DFT results

Q: What does r2SCAN meta-GGA give for Ca2Au2Al3 (space group C2/m)?
A: The partial DOS of Ca 3d states at E_F per eV and Ca atom is 0.51, the partial DOS of Au 5d states at E_F per eV and Au atom is 0.10 and the partial DOS of Al 3p states at E_F per eV and Al atom is 0.49.